DFT results

Fe3Pt4Al (space group Pmmm); rMGGAC; net magnetisation per formula unit 10.59 μB
Pt2Se3 (space group R-3m); r²SCAN; magnetic moment 0.00 μB per formula unit